First-principles data

Crystal & Space group & Method & Remark & Highest phonon wavenumber at q = 0 (without LO–TO splitting) [cm⁻¹] \\
\hline
BePbN$_2$ (beryllium lead nitride) & I$\bar{4}$2d & MACE-MPA-0 (machine-learned potential) & without LO-TO splitting & 595 \\
cubic perovskite BaVO$_3$ & - & r2SCAN+U & has imaginary modes; without LO-TO splitting & 488 \\
SrCa8As6 & R-3 & r2SCAN+rVV10 & without LO-TO splitting & 241 \\
AgPdSn & Imm2 & PET-OMat-S (machine-learned potential) & without LO-TO splitting & 144 \\